DFT results

Zr3Co4Zn in R-3m by PBEsol+DMFT => Sommerfeld constant 41.120 mJ/(mol K²)
MnFe4Al3 in P4/mmm by PBEsol+DMFT => Sommerfeld constant 68.560 mJ/(mol K²)